First-principles data

Crystal; Symmetry; System; Method; Remark; Result
Br7 Nb3 S1; P3m1, no. 156; O_Br defect, 3d site at (0.83, 0.17, 0.73); HSE06; -; "(0/+) level relative to the valence band maximum 0.36 eV; (0/+) level's depth below the conduction band minimum 1.24 eV; (-/0) level relative to the valence band maximum 1.25 eV; (-/0) level's depth below the conduction band minimum 0.35 eV"
monoclinic ZrO2; P21/c; Ge on Zr's site next to Nb on Zr's site; PBE0; -; "(+/2+) level relative to the valence band maximum 0.73 eV; (-/+) level relative to the valence band maximum 3.96 eV; (2-/-) level relative to the valence band maximum 4.55 eV; (3-/2-) level relative to the valence band maximum 5.13 eV"
Al1 N1; -; Ca_Al–Mg_Al pair; HSE06; -; "(0/+) level relative to the valence band maximum 0.36 eV; (0/+) level's depth below the conduction band minimum 5.24 eV; (-/0) level relative to the valence band maximum 0.91 eV; (-/0) level's depth below the conduction band minimum 4.68 eV; (2-/-) level relative to the valence band maximum 1.92 eV; (2-/-) level's depth below the conduction band minimum 3.68 eV"
Sr(SCN)2; C2/c; interstitial N; HSE06; -; "(3-/2-) level relative to the valence band maximum 4.23 eV; (3-/2-) level's depth below the conduction band minimum 0.78 eV"
CuPt-ordered GaAlAs2; R3m; As on Ga's site; HSE06; -; "(+/2+) level relative to the valence band maximum 0.64 eV; (+/2+) level's depth below the conduction band minimum 1.07 eV; (0/+) level relative to the valence band maximum 1.02 eV; (0/+) level's depth below the conduction band minimum 0.70 eV"
Bi12 Ge1 O20; I23, no. 197; V_Ge defect; HSE06; -; "(-/+) level relative to the valence band maximum 1.46 eV; (-/+) level's depth below the conduction band minimum 2.17 eV; (4-/-) level relative to the valence band maximum 1.47 eV; (4-/-) level's depth below the conduction band minimum 2.15 eV"
SrTiN2; P4/nmm; N vacancy, site 2a at 0.75 0.25 0; r2SCAN with HSE06 band edges; -; "(2+/3+) level relative to the valence band maximum 0.55 eV; (2+/3+) level's depth below the conduction band minimum 1.41 eV; (+/2+) level relative to the valence band maximum 1.00 eV; (+/2+) level's depth below the conduction band minimum 0.96 eV; (0/+) level relative to the valence band maximum 1.95 eV; (0/+) level's depth below the conduction band minimum 0.01 eV"
amorphous O₀.₆₆₆₇Si₀.₃₃₃₃; -; Pt_Si defect, site-averaged; r2SCAN; "the same calculation in HSE06 failed its lab check; a learned potential made the glass"; "(0/+) level relative to the valence band maximum 0.60 eV; (-/0) level relative to the valence band maximum 2.79 eV; (2-/-) level relative to the valence band maximum 4.48 eV"
Mg1 Si1 Sr1; Pnma, no. 62; Li_Sr defect; HSE06; -; "(-/0) level relative to the valence band maximum 0.00 eV; (-/0) level's depth below the conduction band minimum 0.35 eV"
Bi3 In5 S12; C2/m, no. 12; N_S defect, crystallographic site 4i, (x, y, z) = (0.19, 0, 0.35); HSE06; -; "(-/3+) level relative to the valence band maximum 0.90 eV; (-/3+) level's depth below the conduction band minimum 1.18 eV"
Mg2 S2 Se1 Zn1; Cmc2₁, no. 36; Al_Mg defect; HSE06; further charges may be stable; "(0/+) level relative to the valence band maximum 3.75 eV; (0/+) level's depth below the conduction band minimum 0.06 eV"
Ga1 N1; -; Moᵢ defect; r2SCAN with HSE06 band edges; further charges may be stable; "(3+/4+) level relative to the valence band maximum 0.70 eV; (3+/4+) level's depth below the conduction band minimum 2.50 eV; (2+/3+) level relative to the valence band maximum 1.54 eV; (2+/3+) level's depth below the conduction band minimum 1.66 eV; (+/2+) level relative to the valence band maximum 2.45 eV; (+/2+) level's depth below the conduction band minimum 0.75 eV"
Ag1 Ga1 Te2; I4̄2d, no. 122; Ga_Ag defect; HSE06; further charges may be stable; "(0/2+) level relative to the valence band maximum 0.75 eV; (0/2+) level's depth below the conduction band minimum 0.53 eV"
Ga2 Ge1 O5; Cmcm, no. 63; N_O defect, 4c site (0, 0.26, 0.25); HSE06; further charges may be stable; "(-/3+) level relative to the valence band maximum 1.67 eV; (-/3+) level's depth below the conduction band minimum 2.87 eV"
SiSeS; C2/m; Al on Si's site; HSE06; further charges may be stable; "(-/0) level relative to the valence band maximum 0.63 eV; (-/0) level's depth below the conduction band minimum 2.51 eV"
Al1 As1; -; Be_Al–V_Al pair; HSE06; "the host may rearrange around Be_Al–v_Al(0); Be_Al–v_Al can rearrange into a lower defect"; "(2-/0) level relative to the valence band maximum 1.04 eV; (2-/0) level's depth below the conduction band minimum 1.06 eV"